Computed values

Q: What does DFT-r2SCAN give for Cu5Ge in R32, rhombohedral?
A: The mean density of states in a window of roughly ±0.2 eV centred on EF is 0.273 states/eV per atom, the intraband plasma frequency ωp (isotropic average) is 6.306 eV, the ωp (basal plane) is 6.285 eV, the c-axis Drude plasma frequency is 6.348 eV, the (ρλ)_avg over directions is 10.59 10⁻¹⁶ Ω m² and the resistivity–mean free path product in the basal plane is 10.07 10⁻¹⁶ Ω m².

Task: estimate the r2SCAN+D4 result for Ti3Se4 in P63/m, hexagonal (remark: the magnetic order is undecided).
Answer: magnetization M 0.00 μB/atom

Q: What does DFT-r2SCAN give for AlReO4 in Cmmm?
A: The formation energy per atom is -2.35 eV/atom.

Q: What does DFT-r2SCAN give for C15 HfCo2 in Fd-3m, cubic?
A: The Hf RMS displacement per axis at 0 K is 0.032 Å and the Co RMS displacement per axis at 0 K is 0.038 Å.

Q: What does DFT-r2SCAN give for Tl2Ta2(HP5O16)(PO4)2 in P21/m, monoclinic?
A: The elastic constant C11 is 82.0 GPa, the elastic constant C12 is 16.7 GPa, the elastic constant C13 is 14.1 GPa, the elastic constant C22 is 47.7 GPa, the elastic constant C23 is 16.2 GPa and the elastic constant C33 is 86.0 GPa.

Task: estimate the r2SCAN+rVV10 with HSE06 band edges result for tetragonal InGaP2 (100) [zincblende (110)] on defect chalcopyrite ZnIn2Se4 (100).
Answer: valence band offset (InGaP2 relative to ZnIn2Se4) 1.06 eV and conduction band offset (InGaP2 relative to ZnIn2Se4) 1.03 eV

Q: What does PET-OMat-S (machine-learned potential) give for YLuS2Te in C2, monoclinic?
A: The GH is 23.66 GPa, the Young's modulus E in the Hill approximation is 60.97 GPa, the ΔH_mix relative to Lu2S2Te (Immm) and Y2S2Te (Immm) is 2.162 meV per atom, the Poisson's ratio νH in the Hill approximation is 0.288, the longitudinal sound velocity vl (polycrystalline) is 3.934 km s⁻¹ and the transverse acoustic velocity vT in polycrystalline form is 2.146 km s⁻¹.

Task: estimate the r2SCAN with spin–orbit coupling result for 2H-WTe2 in P63/mmc, hexagonal (remark: The undoped crystal's own electrons and holes change the coefficient by 10 μV/K or more up to 10¹⁹ per cm³ at 900 K, and the second set's often at heavier doping and lower temperature too. Those values hang on the gap, and on giving electrons and holes the same relaxation time. r2SCAN usually makes a gap too narrow. HSE06 gives these bands a gap of 0.98 eV).
Answer: conductivity-to-relaxation-time ratio (undoped, a direction, 600 K) 0.0077 ×10¹⁸ per Ω m s, conductivity-to-relaxation-time ratio (undoped, a direction, 900 K) 0.18 ×10¹⁸ per Ω m s, σc/τ (undoped, 600 K) 0.0025 ×10¹⁸ per Ω m s and σc/τ (undoped, 900 K) 0.054 ×10¹⁸ per Ω m s